First-principles data

LiSr2CoN2 (P42/mnm), at 300 K by DFT-r2SCAN -> median mean free path of heat carriers 38 nm, median group velocity of heat-carrying phonons 2.4 km s⁻¹, median relaxation time τ of the heat carriers 16 ps
NbS4 (C2/c), at 600 K by r²SCAN+rVV10 -> median mean free path of heat carriers 16 nm, median group velocity of heat-carrying phonons 3.1 km s⁻¹, median relaxation time τ of the heat carriers 5.0 ps
ScSbSe3 (R3m), at 600 K by r²SCAN+rVV10 -> median mean free path of heat carriers 20 nm, median group velocity of heat-carrying phonons 2.0 km s⁻¹, median relaxation time τ of the heat carriers 7.4 ps
triclinic BiScS2 (P1, #1), T/K = 300 by r²SCAN+rVV10 -> median mean free path of heat carriers 7.0 nm, median group velocity of heat-carrying phonons 2.4 km s⁻¹, median relaxation time τ of the heat carriers 2.8 ps
trigonal Sr3Se2S (P-3m1, #164), T/K = 600 by r²SCAN+rVV10 -> median mean free path of heat carriers 16 nm, median group velocity of heat-carrying phonons 2.2 km s⁻¹, median relaxation time τ of the heat carriers 7.1 ps
trigonal LaAl(PO4)2 (P-3, #147), T/K = 300 by DFT-r2SCAN -> median mean free path of heat carriers 2.6 nm, median group velocity of heat-carrying phonons 2.9 km s⁻¹, median relaxation time τ of the heat carriers 0.92 ps
rhombohedral SrGeF (R-3m, #166), T/K = 300 by DFT-r2SCAN -> median mean free path of heat carriers 23 nm, median group velocity of heat-carrying phonons 2.4 km s⁻¹, median relaxation time τ of the heat carriers 9.3 ps
open-framework elemental silicon (Si24), T/K = 600 by DFT-r2SCAN -> median mean free path of heat carriers 120 nm, median group velocity of heat-carrying phonons 4.4 km s⁻¹, median relaxation time τ of the heat carriers 26 ps
RuOF3 (P212121), at 300 K by DFT-r2SCAN -> median mean free path of heat carriers 25 nm, median group velocity of heat-carrying phonons 2.4 km s⁻¹, median relaxation time τ of the heat carriers 9.5 ps
orthorhombic Sr2CoInO5 (Cmc21, #36), T/K = 600 by r²SCAN+U -> median mean free path of heat carriers 4.8 nm, median group velocity of heat-carrying phonons 2.5 km s⁻¹, median relaxation time τ of the heat carriers 1.6 ps
hexagonal potassium tetrasilicate (K2Si4O9) (P63/m, #176), T/K = 600 by DFT-r2SCAN -> median mean free path of heat carriers 2.5 nm, median group velocity of heat-carrying phonons 3.3 km s⁻¹, median relaxation time τ of the heat carriers 1.1 ps
orthorhombic ordered Ba1.5Sr0.5Si (Pmc21, #26), T/K = 600 by DFT-r2SCAN -> median mean free path of heat carriers 8.3 nm, median group velocity of heat-carrying phonons 1.5 km s⁻¹, median relaxation time τ of the heat carriers 4.5 ps
orthorhombic VCr2Ga (Ama2, #40), T/K = 600 by DFT-r2SCAN -> median mean free path of heat carriers 13 nm, median group velocity of heat-carrying phonons 2.8 km s⁻¹, median relaxation time τ of the heat carriers 5.5 ps
monoclinic strontium gallium tantalate (Sr2GaTaO6) (C2/m, #12), T/K = 600 by DFT-r2SCAN -> median mean free path of heat carriers 1.3 nm, median group velocity of heat-carrying phonons 2.9 km s⁻¹, median relaxation time τ of the heat carriers 0.63 ps
rhombohedral Bi2NiPtO6 (R3, #146), T/K = 600 by r²SCAN+U -> median mean free path of heat carriers 26 nm, median group velocity of heat-carrying phonons 2.2 km s⁻¹, median relaxation time τ of the heat carriers 11 ps
rhombohedral Sr6BiFe(BO3)6 (R-3, #148), T/K = 300 by r²SCAN+U -> median mean free path of heat carriers 15 nm, median group velocity of heat-carrying phonons 2.6 km s⁻¹, median relaxation time τ of the heat carriers 4.8 ps